Sr2CdAs2 (Cmc21) by HSE06 → calculated band gap 1.25 eV
ThCr2Si2-type BaCo2As2(101) (I4/mmm), outermost layer half a layer of Ba, subsurface Co by r²SCAN → outer atoms move out from slab middle (Ba) -0.18 Å
Pd5Au2Al (I4/mmm) by r²SCAN → mean Bader basin volume (Pd) 16.2 Å³, mean Bader basin volume (Au) 17.3 Å³, mean Bader basin volume (Al) 6.9 Å³
Ba2CuNpS5 (Cmc21) by r2SCAN+rVV10 → band centre from the valence band top (filled shells, Np 5f) -1.17 eV, electrons per atom (filled shells, S 3p) 4.9, band centre from the valence band top (filled shells, S 3p) -2.35 eV
YFe6Si6 (P6/mmm) by r²SCAN → mean interband ε2 from 800 to 2500 nm 35
RhPd4Pt4 (I4/mmm) by r²SCAN (remark: metallic, and in good metals electrons carry most of the heat) → bulk over shear modulus 2.74, longitudinal sound speed 4.52 km/s, transverse sound speed 2.24 km/s, mean sound speed 2.51 km/s, Debye temperature 303 K, minimum lattice thermal conductivity 0.82 W/(m K)
Y2Pt3AgSn4 (P-4m2) by r²SCAN → plasma frequency 5.08 eV, rms Fermi velocity 7.73 ×10⁵ m/s, resistivity times mean free path 15.1 ×10⁻¹⁶ Ω m², lowest plasma frequency 4.99 eV, highest plasma frequency 5.13 eV, resistivity times mean free path along best axis 14.6 ×10⁻¹⁶ Ω m²
TiAg2In (F-43m) by rMS-RPBEl → volume 18.1 Å³ per atom